Calculated properties

| formula | space group | method | DOS at EF [per eV per atom] |
|---|---|---|---|
| CuLa2 | C2/m | r²SCAN | 0.96 |